DFT results

Task: estimate the r²SCAN+rVV10 result for La$_{4}$B$_{4}$Br$_{5}$ (space group C2/m).
Answer: E$_{hull}$ 0.0 meV per atom, crystal binding energy relative to isolated atoms 5.35 eV/atom, density of states at the Fermi level 0.05 per eV per atom, bare linear specific-heat coefficient γ$_{b}$ 1.6 mJ/(mol K²) and density ρ 5.00 g/cc

Task: estimate the r2SCAN result for PdAg$_{3}$Au$_{2}$ (space group P6/mmm).
Answer: E$_{hull}$ 93 meV per atom, crystal binding energy relative to isolated atoms 3.27 eV/atom, density of states at the Fermi level 0.28 per eV per atom, bare linear specific-heat coefficient γ$_{b}$ 4.02 mJ/(mol K²), density ρ 13.29 g/cc and formation energy with SOC -0.011 eV/atom

Q: What does r2SCAN give for CaMgAl (space group Amm2)?
A: The E$_{hull}$ is 26 meV per atom, the crystal binding energy relative to isolated atoms is 2.68 eV/atom, the density of states at the Fermi level is 0.49 per eV per atom, the bare linear specific-heat coefficient γ$_{b}$ is 3.45 mJ/(mol K²) and the density ρ is 2.08 g/cc.

Task: estimate the r2SCAN result for ScTi$_{2}$ (space group Cmcm).
Answer: E$_{hull}$ 58 meV per atom, crystal binding energy relative to isolated atoms 4.41 eV/atom, density of states at the Fermi level 0.46 per eV per atom, bare linear specific-heat coefficient γ$_{b}$ 3.24 mJ/(mol K²) and density ρ 3.94 g/cc

Q: What does r2SCAN give for SrCa$_{4}$Pd (space group Immm)?
A: The E$_{hull}$ is 61 meV per atom, the crystal binding energy relative to isolated atoms is 2.60 eV/atom, the density of states at the Fermi level is 0.80 per eV per atom, the bare linear specific-heat coefficient γ$_{b}$ is 11.28 mJ/(mol K²) and the density ρ is 2.53 g/cc.

Task: estimate the r2SCAN result for Ti$_{2}$Pd$_{6}$Au (space group C2/m).
Answer: E$_{hull}$ 56 meV per atom, crystal binding energy relative to isolated atoms 4.69 eV/atom, density of states at the Fermi level 0.75 per eV per atom, bare linear specific-heat coefficient γ$_{b}$ 15.84 mJ/(mol K²), density ρ 11.34 g/cc and formation energy with SOC -0.539 eV/atom

Task: estimate the r2SCAN result for Ca$_{4}$Ir$_{8}$P$_{7}$ (space group P2$_{1}$/m).
Answer: E$_{hull}$ 0.0 meV per atom, crystal binding energy relative to isolated atoms 5.69 eV/atom, density of states at the Fermi level 0.40 per eV per atom, bare linear specific-heat coefficient γ$_{b}$ 18.1 mJ/(mol K²), density ρ 9.94 g/cc and formation energy with SOC -0.987 eV/atom

Q: What does r2SCAN give for Ce$_{2}$UTaN$_{6}$ (space group P2$_{1}$/c)?
A: The E$_{hull}$ is 35 meV per atom, the crystal binding energy relative to isolated atoms is 6.59 eV/atom, the density of states at the Fermi level is 0.52 per eV per atom, the bare linear specific-heat coefficient γ$_{b}$ is 12.3 mJ/(mol K²), the density ρ is 9.53 g/cc and the formation energy with SOC is -1.602 eV/atom.

Task: estimate the r2SCAN result for Co3RuGa4 (space group Pmmm).
Answer: E$_{hull}$ 28 meV per atom, crystal binding energy relative to isolated atoms 4.21 eV/atom, density of states at the Fermi level 0.25 per eV per atom, bare linear specific-heat coefficient γ$_{b}$ 4.80 mJ/(mol K²) and density ρ 9.46 g/cc

Task: estimate the r2SCAN result for Sr$_{3}$Rh$_{2}$P (space group R-3c).
Answer: E$_{hull}$ 17 meV per atom, crystal binding energy relative to isolated atoms 3.94 eV/atom, density of states at the Fermi level 0.50 per eV per atom, bare linear specific-heat coefficient γ$_{b}$ 7.02 mJ/(mol K²) and density ρ 5.17 g/cc

Q: What does r2SCAN give for Pt2ZrGa (space group P63/mmc)?
A: The E$_{hull}$ is 0.0 meV per atom, the crystal binding energy relative to isolated atoms is 6.06 eV/atom, the density of states at the Fermi level is 0.52 per eV per atom, the bare linear specific-heat coefficient γ$_{b}$ is 4.92 mJ/(mol K²), the density ρ is 13.29 g/cc and the formation energy with SOC is -1.075 eV/atom.

Q: What does r2SCAN give for Mo2Ni8Pd (space group C2/m)?
A: The E$_{hull}$ is 87 meV per atom, the crystal binding energy relative to isolated atoms is 4.74 eV/atom, the density of states at the Fermi level is 1.06 per eV per atom, the bare linear specific-heat coefficient γ$_{b}$ is 27.4 mJ/(mol K²) and the density ρ is 9.81 g/cc.

Task: estimate the r2SCAN result for Ca$_{3}$CuGa$_{3}$Sn$_{2}$ (space group P-62m).
Answer: E$_{hull}$ 94 meV per atom, crystal binding energy relative to isolated atoms 3.28 eV/atom, density of states at the Fermi level 0.23 per eV per atom, bare linear specific-heat coefficient γ$_{b}$ 4.95 mJ/(mol K²), density ρ 5.14 g/cc and formation energy with SOC -0.478 eV/atom

Q: What does r²SCAN+rVV10 give for Cs$_{2}$KSb$_{2}$ (space group C2/c)?
A: The E$_{hull}$ is 72 meV per atom, the crystal binding energy relative to isolated atoms is 2.15 eV/atom, the density of states at the Fermi level is 0.28 per eV per atom, the bare linear specific-heat coefficient γ$_{b}$ is 3.35 mJ/(mol K²), the density ρ is 3.82 g/cc and the formation energy with SOC is -0.548 eV/atom.

Q: What does r2SCAN give for CoCr$_{4}$Te$_{8}$ (space group P-3m1)?
A: The E$_{hull}$ is 38 meV per atom, the crystal binding energy relative to isolated atoms is 3.19 eV/atom, the density of states at the Fermi level is 0.33 per eV per atom, the bare linear specific-heat coefficient γ$_{b}$ is 10.0 mJ/(mol K²), the density ρ is 6.54 g/cc and the formation energy with SOC is -0.352 eV/atom.

Task: estimate the r2SCAN result for Y$_{6}$In$_{2}$Al (space group P-62m).
Answer: E$_{hull}$ 8 meV per atom, crystal binding energy relative to isolated atoms 4.12 eV/atom, density of states at the Fermi level 0.65 per eV per atom, bare linear specific-heat coefficient γ$_{b}$ 13.86 mJ/(mol K²) and density ρ 5.03 g/cc

Task: estimate the r2SCAN result for Ba2PtAu6Zn (space group C2/m).
Answer: E$_{hull}$ 97 meV per atom, crystal binding energy relative to isolated atoms 3.73 eV/atom, density of states at the Fermi level 0.39 per eV per atom, bare linear specific-heat coefficient γ$_{b}$ 9.2 mJ/(mol K²), density ρ 11.72 g/cc and formation energy with SOC -0.546 eV/atom

Task: estimate the r2SCAN result for YScPdAg (space group P4mm).
Answer: E$_{hull}$ 33 meV per atom, crystal binding energy relative to isolated atoms 4.36 eV/atom, density of states at the Fermi level 0.77 per eV per atom, bare linear specific-heat coefficient γ$_{b}$ 7.24 mJ/(mol K²) and density ρ 6.98 g/cc

Task: estimate the r2SCAN result for CoPt2Cu (space group R-3m).
Answer: E$_{hull}$ 60 meV per atom, crystal binding energy relative to isolated atoms 5.11 eV/atom, density of states at the Fermi level 0.75 per eV per atom, bare linear specific-heat coefficient γ$_{b}$ 7.08 mJ/(mol K²), density ρ 15.71 g/cc and formation energy with SOC -0.102 eV/atom

Task: estimate the r2SCAN result for YSc (space group Pnma).
Answer: E$_{hull}$ 34 meV per atom, crystal binding energy relative to isolated atoms 4.04 eV/atom, density of states at the Fermi level 0.87 per eV per atom, bare linear specific-heat coefficient γ$_{b}$ 4.10 mJ/(mol K²) and density ρ 3.80 g/cc

Task: estimate the r²SCAN+U result for La$_{3}$AgFe$_{4}$O$_{12}$ (space group Pm).
Answer: E$_{hull}$ 58 meV per atom, density of states at the Fermi level 0.35 per eV per atom, bare linear specific-heat coefficient γ$_{b}$ 16.6 mJ/(mol K²) and density ρ 6.67 g/cc

Task: estimate the r2SCAN result for SrPdIn$_{6}$ (space group P4/mmm).
Answer: E$_{hull}$ 5 meV per atom, crystal binding energy relative to isolated atoms 2.97 eV/atom, density of states at the Fermi level 0.31 per eV per atom, bare linear specific-heat coefficient γ$_{b}$ 5.92 mJ/(mol K²) and density ρ 7.06 g/cc

Q: What does r²SCAN+rVV10 give for Ba$_{2}$Pd$_{2}$As (space group C2/m)?
A: The E$_{hull}$ is 144 meV per atom, the crystal binding energy relative to isolated atoms is 4.09 eV/atom, the density of states at the Fermi level is 0.44 per eV per atom, the bare linear specific-heat coefficient γ$_{b}$ is 5.15 mJ/(mol K²) and the density ρ is 6.61 g/cc.

Q: What does r2SCAN give for Sr$_{2}$Ag$_{3}$Al$_{4}$Sn (space group P-4m2)?
A: The E$_{hull}$ is 69 meV per atom, the crystal binding energy relative to isolated atoms is 3.27 eV/atom, the density of states at the Fermi level is 0.38 per eV per atom, the bare linear specific-heat coefficient γ$_{b}$ is 9.0 mJ/(mol K²), the density ρ is 5.33 g/cc and the formation energy with SOC is -0.292 eV/atom.

Task: estimate the r2SCAN result for NbCoP (space group P2$_{1}$/m).
Answer: E$_{hull}$ 40 meV per atom, crystal binding energy relative to isolated atoms 5.69 eV/atom, density of states at the Fermi level 0.61 per eV per atom, bare linear specific-heat coefficient γ$_{b}$ 4.35 mJ/(mol K²) and density ρ 8.00 g/cc

Q: What does r2SCAN give for IrIn$_{8}$Bi$_{2}$ (space group P-1)?
A: The E$_{hull}$ is 70 meV per atom, the crystal binding energy relative to isolated atoms is 2.87 eV/atom, the density of states at the Fermi level is 0.36 per eV per atom, the bare linear specific-heat coefficient γ$_{b}$ is 9.3 mJ/(mol K²), the density ρ is 8.47 g/cc and the formation energy with SOC is -0.064 eV/atom.

Q: What does r2SCAN give for LaAgSn (space group Pnma)?
A: The E$_{hull}$ is 16 meV per atom, the crystal binding energy relative to isolated atoms is 4.06 eV/atom, the density of states at the Fermi level is 0.27 per eV per atom, the bare linear specific-heat coefficient γ$_{b}$ is 1.89 mJ/(mol K²), the density ρ is 7.62 g/cc and the formation energy with SOC is -0.709 eV/atom.

Task: estimate the r2SCAN result for CaPd$_{2}$Sn (space group P6$_{3}$/mmc).
Answer: E$_{hull}$ 19 meV per atom, crystal binding energy relative to isolated atoms 4.13 eV/atom, density of states at the Fermi level 0.52 per eV per atom, bare linear specific-heat coefficient γ$_{b}$ 4.96 mJ/(mol K²), density ρ 7.44 g/cc and formation energy with SOC -0.744 eV/atom

Q: What does r²SCAN+rVV10 give for La$_{4}$RhSe$_{2}$S (space group P2/m)?
A: The E$_{hull}$ is 45 meV per atom, the crystal binding energy relative to isolated atoms is 5.81 eV/atom, the density of states at the Fermi level is 0.69 per eV per atom, the bare linear specific-heat coefficient γ$_{b}$ is 13.04 mJ/(mol K²) and the density ρ is 6.45 g/cc.

Q: What does r²SCAN+rVV10 give for Sr$_{6}$PdBi$_{2}$ (space group P-62m)?
A: The E$_{hull}$ is 78 meV per atom, the crystal binding energy relative to isolated atoms is 3.08 eV/atom, the density of states at the Fermi level is 0.40 per eV per atom, the bare linear specific-heat coefficient γ$_{b}$ is 8.55 mJ/(mol K²), the density ρ is 5.29 g/cc and the formation energy with SOC is -0.707 eV/atom.

Q: What does r2SCAN give for MgNi$_{2}$Ga$_{2}$ (space group P-3m1)?
A: The E$_{hull}$ is 71 meV per atom, the crystal binding energy relative to isolated atoms is 3.66 eV/atom, the density of states at the Fermi level is 0.43 per eV per atom, the bare linear specific-heat coefficient γ$_{b}$ is 5.05 mJ/(mol K²) and the density ρ is 6.51 g/cc.

Q: What does r²SCAN+rVV10 give for Ba$_{4}$PdSI$_{2}$ (space group P2/m)?
A: The E$_{hull}$ is 29 meV per atom, the crystal binding energy relative to isolated atoms is 3.97 eV/atom, the density of states at the Fermi level is 0.51 per eV per atom, the bare linear specific-heat coefficient γ$_{b}$ is 9.68 mJ/(mol K²), the density ρ is 5.06 g/cc and the formation energy with SOC is -1.547 eV/atom.